Simulation summary

PBEsol gives B₃N₂P in I4̄m2, No. 119 a crystallographic density Dx of 3.331 g/cm^3, an average nearest-neighbor distance of 1.669 Å, an a-axis lattice constant of 2.772 Å, a unit cell dimension c of 11.86 Å and a mean distance d_avg of the 4 nearest atoms from the P site of 1.866 Å.